DFT results

Compound & Symmetry & System & Theory & Remark & Result \\
\hline
BaUP$_{2}$S$_{8}$ & P4$_{2}$/mbc & - & r²SCAN+rVV10 & - & formation energy relative to the convex hull 0.0 meV/atom; cohesive energy of the solid 4.46 eV/atom; crystallographic density D$_{x}$ 3.78 g/cc; ΔH$_{f}$ (incl. SOC) -1.130 eV/atom \\
Sc2ZnAl3 & P63/mmc & - & r²SCAN & - & resistivity × MFP, worst axis 14.9 ×10⁻¹⁶ Ω m²; charge-current spin polarization P$_{j}$ -7 % \\
CaAs$_{2}$P & P$\bar{1}$ & - & HSE & - & theoretical bandgap energy 0.26 eV \\
Ca$_{2}$BiSbO$_{6}$ & R$\bar{3}$ & - & LDA & - & volume 13.6 Å³/atom \\
Y4Bi3As & Cmmm & - & r²SCAN+rVV10 & - & volume 29.4 Å³/atom \\
TiNi$_{2}$Ga$_{5}$ & I4/mmm & - & r²SCAN & - & reflectivity for light of wavelength 450 nm 57 %; reflectivity for light of wavelength 550 nm 57 %; reflectivity for light of wavelength 633 nm 56 %; reflectivity for light of wavelength 650 nm 56 % \\
Sr$_{4}$ZnIn & P4/mmm & +2.4% uniaxial deformation along [001], cell otherwise fixed & r²SCAN & - & lowest optical-branch frequency at the BZ center (negative for an imaginary mode) 30.91 cm⁻¹ \\
Cu$_{2}$CdGeTe$_{2}$Se$_{2}$ & C2 & tellurium monovacancy, Δμ at the growth limit of lowest defect ΔH$_{f}$ & r²SCAN+rVV10 with HSE06 band edges & further charges may be stable & formation energy at the VBM for charge state 0 1.74 eV \\
La$_{3}$Ir$_{2}$Ga$_{4}$ & C2/m & - & r²SCAN & - & spectral width of the hyperbolic regime 0.00 eV; average imaginary part of the interband relative permittivity (800–2500 nm) 36 \\
BiP$_{3}$O$_{9}$ (bismuth metaphosphate) & C222$_{1}$ & - & r²SCAN & - & bismuth electric field gradient (V$_{zz}$) -12.0 ×10²¹ V/m²; electric field gradient asymmetry η at the bismuth nucleus 0.96; modulus of the bismuth nuclear quadrupole coupling e²Qq/h 122 MHz; Bi NQR frequency ν$_{NQR}$ (highest line) 18.8 MHz \\
K$_{4}$CoP$_{2}$S$_{8}$ & P$\bar{1}$ & - & HSE & - & theoretical bandgap energy 3.03 eV \\
Sc$_{6}$ZnIn$_{5}$ & Cmmm & - & r²SCAN & - & 5p-projected electron count per In site in the occupied bands 2.6; centroid of the occupied In 5p PDOS (E$_{F}$ = 0) -2.49 eV \\
Ag2RhV2Se6 & P-1 & - & r²SCAN & - & average net Bader charge per Ag atom 0.30 e; average net Bader charge per Rh atom 0.32 e; average net Bader charge per V atom 1.40 e; average net Bader charge per Se atom -0.62 e \\
ScNbO4 & Pnc2 & - & r²SCAN & - & enthalpy of formation -3.35 eV/atom \\
scheelite-type YVO4 & I41/a & Mo on V's site & r²SCAN with HSE06 band edges & further charges may be stable & no-phonon line energy for hole trapping by the defect in charge state 0 3.48 eV; relaxation energy E$_{rel}$ (hole capture, initial charge 0) 0.69 eV; average phonon energy for hole capture in charge state 0 88 meV; photoluminescence peak energy for radiative recombination of a valence-band hole with the defect in charge state 0 2.79 eV \\
CdIr$_{2}$Sn$_{2}$ & P$\bar{3}$m1 & - & HISS & - & DOS within ~0.2 eV of E$_{F}$ 0.283 states/eV per atom \\
Mo$_{3}$FeB$_{3}$ & Cmcm & - & r²SCAN & - & spontaneous magnetization 0.27 T; spin polarisation at the Fermi level -15 % \\
NiSeO4·H2O & C2/c & at 300 K & r²SCAN+U & - & κ$_{L}$ along a 5.1 W/m·K; LTC along the b-axis 4.5 W/m·K; lattice thermal conductivity κ$_{l}$ in the c direction 3.2 W/m·K \\
Li$_{2}$SnF$_{6}$ (lithium hexafluorostannate) & P$\bar{3}$1m & - & r²SCAN & - & shear modulus μ 42 GPa; elastic modulus (E) 105 GPa \\
Rb2CaSe2O8 & R-3m & -2.25% biaxial strain in the (0001) plane, other dimensions held & HSE & - & theoretical bandgap energy 6.12 eV \\
LiSrCaMg$_{2}$AlN$_{4}$ & C2/m & - & r²SCAN & - & volume 12.8 Å³/atom \\
C$_{17}$H$_{14}$ClNO & P2$_{1}$ & - & r²SCAN+SOC & - & hole-band spin splitting 0.00 meV; conduction-band spin splitting Δ$_{c}$ 0.00 meV \\
Zr$_{2}$TiIn & C2/m & - & r²SCAN & - & 4d-projected electron count per Zr site in the occupied bands 3.1; centroid of the occupied Zr 4d PDOS (E$_{F}$ = 0) -1.43 eV; 3d-projected electron count per Ti site in the occupied bands 2.8; centroid of the occupied Ti 3d PDOS (E$_{F}$ = 0) -1.09 eV; 5s-projected electron count per In site in the occupied bands 1.1; centroid of the occupied In 5s PDOS (E$_{F}$ = 0) -6.12 eV \\
Zr$_{4}$AgSnC$_{2}$ & P$\bar{6}$m2 & - & GGA-PBEsol & - & elastic stiffness constant C$_{44}$ 40.84 GPa; Poisson's ratio from the Hill-averaged bulk and shear moduli 0.303; v$_{L}$ (polycrystal) 5.334 km/s; isotropic aggregate V$_{S}$ 2.837 km/s; elastic-constant Debye temperature T$_{D}$ 365.5 K \\